Calculated properties

BaFe2AsN2 (space group P21/m); DFT-r2SCAN (remark: elastically unstable); density 5.37 g/cm³
Ag1 Br4 H2 Rb1 (space group I222, no. 23); r²SCAN with spin–orbit coupling; valence spin splitting 29 meV; valence spin splitting coefficient α 0.24 eV Å; conduction spin splitting 0.00 meV
ScB2C2 (space group Pbam), electrons; r²SCAN with spin–orbit coupling (remark: The undoped crystal's own electrons and holes change the coefficient by 10 μV/K or more up to 10²¹ per cm³ at 300 K, up to 10²¹ at 600 K and up to 10²¹ at 900 K, and the second set's often at heavier doping and lower temperature too. Those values hang on the overlap, and on giving electrons and holes the same relaxation time. r2SCAN can close a real gap); Seebeck coefficient at 600 K (doping 1e+18 per cm³) -5 μV/K; Seebeck coefficient at 600 K (doping 1e+19 per cm³) -5 μV/K; Seebeck coefficient at 600 K (doping 1e+20 per cm³) -5 μV/K; Seebeck coefficient at 600 K (doping 1e+21 per cm³) -4 μV/K
Bi2 Ca7 Si2 (space group R-3m, no. 166), temperature: 900, bands: hse06, carriers: holes, doping: 19; AMSET without the carriers' screening of phonons (r²SCAN's bands fitted to HSE06's, with spin-orbit coupling); share of polar phonons in the pure crystal's scattering of holes at 900 K 86 %; rate at which polar phonons scatter holes in the pure crystal at 900 K 360.5 per ps; conductivity with 10¹⁹ holes per cm³ at 900 K by AMSET 3 S/cm
I3 In1 Sn1 (space group C2/m, no. 12), (110) surface plane, 4.3 Å thin film; DFT-r2SCAN; surface ionization energy 5.96 eV
molybdenum dinitride (space group P63/mmc, no. 194), Mo vacancy defect (Vac_Mo); r²SCAN with HSE06 band edges (remark: further charges may be stable); unpaired electrons (charge 0) 0.00; unpaired electrons (charge -1) 1; unpaired electrons (charge -3) 1; unpaired electrons (charge -4) 0.00
Mg2 S4 Sn1 (space group Pnma, no. 62), (100) surface plane; DFT-r2SCAN; surface energy 0.45 J/m2
Ga2Se2S (space group I41md), at 600 K; r²SCAN+rVV10; cubic forces at classical thermal displacements percent of harmonic 26; four phonon percent of heat carrying phonons scattering 36; tunnelling percent of conductivity 15
F8 Mo2 O1 (space group C2/m, no. 12); r²SCAN+U+rVV10; bulk modulus 15 GPa
La6 Se8 Y1 (space group Fm-3m, no. 225); r²SCAN+rVV10; elastic constant (C11) 158 GPa; elastic constant (C12) 18.8 GPa; elastic constant (C44) 20.0 GPa
ScCo2Ag (space group P4/mmm); r²SCAN+SOC; density of states within about 0.2 eV of the Fermi level 0.533 states/eV per atom; largest spin moment on one atom 1.308 μB; largest orbital moment on one atom, in size 0.076 μB
K4 O4 Tc1 (space group C2/m, no. 12); DFT-r2SCAN; electron density of states mass 13 m_e; effective density of conduction states at 300 K 1.2e+21 per cm³; distance to the next conduction band of its spin 0.32 eV; hole density of states mass 23 m_e; effective density of valence states at 300 K 2.8e+21 per cm³; distance to the next valence band of its spin 1.16 eV